* cubic pyrochlore Ca$_2$Ta$_2$O$_7$(100)/orthorhombic Bi$_2$TeO$_6$(010) stack: r2SCAN+rVV10 work of separation W$_{sep}$ 1.56 J m-2, shortest film–substrate distance 2.14 Å, interface dipole Δ 0.96 eV
* hexagonal AcCl$_3$(11$\bar{2}$0)/tetragonal SnO$_2$(100) stack: r2SCAN+rVV10 work of separation W$_{sep}$ 0.671 J m-2, shortest film–substrate distance 2.47 Å, interface dipole Δ -0.343 eV
* P21/c HfO2(10-1) on P4/ncc Sr3SiO5(100), fit 2: r2SCAN+rVV10 work of separation W$_{sep}$ 1.82 J m-2, shortest film–substrate distance 2.05 Å, interface dipole Δ 1.44 eV
* rhombohedral RbErO$_2$(0001)/orthorhombic Pb$_3$O$_4$(110) stack: r2SCAN+rVV10 work of separation W$_{sep}$ 0.494 J m-2, shortest film–substrate distance 2.81 Å, interface dipole Δ -2.34 eV
* cubic ZrRh$_3$(100)/tetragonal FePd(001) stack: r2SCAN+rVV10 work of separation W$_{sep}$ 5.76 J m-2, shortest film–substrate distance 2.57 Å, contact potential difference Φ(ZrRh$_3$) − Φ(FePd) 0.409 eV
* bct In(110)/tetragonal Hf$_3$Si$_2$(100) stack: r2SCAN+rVV10 work of separation W$_{sep}$ 2.41 J m-2, shortest film–substrate distance 2.66 Å, contact potential difference Φ(In) − Φ(Hf$_3$Si$_2$) 0.594 eV
* R-3m NaYS2(0001) on P-1 In4Sn3O12(001): r2SCAN+rVV10 work of separation W$_{sep}$ 0.87 J m-2, shortest film–substrate distance 2.19 Å, interface dipole Δ -2.52 eV
* hexagonal Hf$_2$S(0001)/cubic CaS(100) stack: r2SCAN+rVV10 (remark: this method failed a lab check: work of separation) work of separation W$_{sep}$ 1.11 J m-2
* orthorhombic CuSe$_2$(010)/tetragonal Hf$_3$Te$_2$(001) stack: r2SCAN+rVV10 work of separation W$_{sep}$ 0.394 J m-2, shortest film–substrate distance 3.58 Å, contact potential difference Φ(CuSe$_2$) − Φ(Hf$_3$Te$_2$) 1.07 eV
* tetragonal SrHBr(001)/cubic K$_2$Pt(110) stack, lattice match 2: r2SCAN+rVV10 work of separation W$_{sep}$ 0.276 J m-2, shortest film–substrate distance 3.23 Å, interface dipole Δ 0.756 eV
* rhombohedral Sb$_2$Te$_3$(0001)/orthorhombic Ag$_3$PS$_4$(010) stack: r2SCAN+rVV10 work of separation W$_{sep}$ 0.292 J m-2, shortest film–substrate distance 2.94 Å, interface dipole Δ -0.458 eV
* cubic Mo$_3$Ge(111)/cubic Sr$_3$SnO(111) stack, lattice match 4: r2SCAN+rVV10 work of separation W$_{sep}$ 2.72 J m-2, shortest film–substrate distance 2.92 Å, contact potential difference Φ(Mo$_3$Ge) − Φ(Sr$_3$SnO) 1.32 eV
* tetragonal InBi(001)/TaN(11$\bar{2}$0) (P$\bar{6}$m2) stack: r2SCAN+rVV10 work of separation W$_{sep}$ 1.95 J m-2, shortest film–substrate distance 2.44 Å, contact potential difference Φ(InBi) − Φ(TaN) -0.24 eV
* CuAu(101)/TaN-terminated Ta$_2$N(11$\bar{2}$1) stack: r2SCAN+rVV10 work of separation W$_{sep}$ 3.13 J m-2, work of adhesion (capped at twice the metal surface energy) 2.81 J m-2, contact angle 0 deg, interface spacing 2.28 Å
* hexagonal Zr$_5$Ge$_3$(0001)/rhombohedral Bi(0001) stack: r2SCAN+rVV10 work of separation W$_{sep}$ 2.21 J m-2, shortest film–substrate distance 2.91 Å, contact potential difference Φ(Zr$_5$Ge$_3$) − Φ(Bi) -1.26 eV
* body-centered cubic K(111)/CuAu-type NbIr(101) stack, lattice match 2: r2SCAN+rVV10 work of separation W$_{sep}$ 1.17 J m-2, shortest film–substrate distance 3.17 Å, contact potential difference Φ(K) − Φ(NbIr) -2.09 eV
* cubic YMg(110)/cubic ScPdSb(110) stack: r2SCAN+rVV10 (remark: this method failed a lab check: work of separation) work of separation W$_{sep}$ 2.14 J m-2
* cubic PbS(111)/trigonal La$_2$O$_2$Se(0001) stack: r2SCAN+rVV10 work of separation W$_{sep}$ 0.399 J m-2, shortest film–substrate distance 3.12 Å, interface dipole Δ 0.0988 eV
* Cmc21 Rb2S3(100) on F-43m SiC(110): r2SCAN+rVV10 work of separation W$_{sep}$ 0.91 J m-2, shortest film–substrate distance 2.21 Å, interface dipole Δ -1.21 eV
* Im-3m W(111) on Pnma Ni2Ge(101): r2SCAN+rVV10 work of separation W$_{sep}$ 4.62 J m-2, shortest film–substrate distance 2.44 Å, contact potential difference Φ(W) − Φ(Ni$_2$Ge) -0.527 eV
* cubic YPd$_3$(100)/orthorhombic Cs$_2$S$_3$(110) stack: r2SCAN+rVV10 (remark: this method failed a lab check: work of separation) work of separation W$_{sep}$ 1.15 J m-2
* SiO$_2$(001) (P4$_1$2$_1$2)/cubic C(100) stack: r2SCAN+rVV10 work of separation W$_{sep}$ 3.28 J m-2, shortest film–substrate distance 1.40 Å, interface dipole Δ 1.15 eV
* Cu3Au-type VIr$_3$(111)/cubic SrPd$_2$(111) stack: r2SCAN+rVV10 work of separation W$_{sep}$ 2.96 J m-2, shortest film–substrate distance 2.73 Å, contact potential difference Φ(VIr$_3$) − Φ(SrPd$_2$) 2.48 eV
* CsCl-type TbMg(100)/cubic SrTiO$_3$(100) stack: r2SCAN+rVV10 (remark: this method failed a lab check: work of separation) work of separation W$_{sep}$ 3.94 J m-2
* tetragonal SnO(001)/cubic LaAlO$_3$(100) stack: r2SCAN+rVV10 work of separation W$_{sep}$ 0.69 J m-2, shortest film–substrate distance 2.12 Å, interface dipole Δ 1.36 eV
* trigonal La$_2$O$_2$S(0001)/orthorhombic TiP$_2$S$_6$(110) stack: r2SCAN+rVV10 work of separation W$_{sep}$ 0.44 J m-2, shortest film–substrate distance 1.77 Å, interface dipole Δ -1.01 eV
* cubic InP(110)/TiO$_2$(110) (P4$_2$/mnm) stack: r2SCAN+rVV10 work of separation W$_{sep}$ 0.452 J m-2, shortest film–substrate distance 1.61 Å, interface dipole Δ -0.878 eV
* delafossite PtCoO$_2$(0001)/cubic GaP(111)B stack: r2SCAN+rVV10 (remark: this method failed a lab check: work of separation) work of separation W$_{sep}$ 4.27 J m-2
* cubic Co$_2$MnSi(110)/tetragonal Pt$_2$Si(112) stack: r2SCAN+rVV10 work of separation W$_{sep}$ 4.20 J m-2, shortest film–substrate distance 2.35 Å, contact potential difference Φ(Co$_2$MnSi) − Φ(Pt$_2$Si) -0.56 eV
* cubic LaNi$_2$(110)/cubic ZnS(110) stack: r2SCAN+rVV10 (remark: this method failed a lab check: work of separation) work of separation W$_{sep}$ 1.58 J m-2
* β-ZrMo$_2$O$_8$(20$\bar{1}$)/tetragonal BaS$_3$(101) stack: r2SCAN+rVV10 work of separation W$_{sep}$ 0.701 J m-2, shortest film–substrate distance 2.40 Å, interface dipole Δ 0.579 eV
* cubic PbSe(110)/cubic InP(110) stack: r2SCAN+rVV10 work of separation W$_{sep}$ 0.980 J m-2, shortest film–substrate distance 2.70 Å, interface dipole Δ -0.565 eV